DFT results

ordered W$_{0.5}$Mo$_{0.5}$Te$_{2}$ [#8]; HSE06@PBE; computed band gap E$_{g}$: 1.25 eV